| crystal | space group | theory | result |
|---|---|---|---|
| La3InTe2 | Immm | r2SCAN+rVV10 | cell volume V (Z = 2) 412.2 Å³; volume per atom 34.35 Å³ |
| HfTi2PdNi3P4 | No. 6 | MS-B86bl | cell volume V 155.5 Å³; number of atoms in the cell 11; volume per atom 14.14 Å³ |
| WZrS2Te2 | Pm | PBE+D3(BJ) | cell volume 280.7 Å³; number of formula units Z 2; volume per atom 23.39 Å³ |
| SnSi3C4 | P-43m | r2SCAN meta-GGA | cell volume (8 atoms) 92.69 Å³ |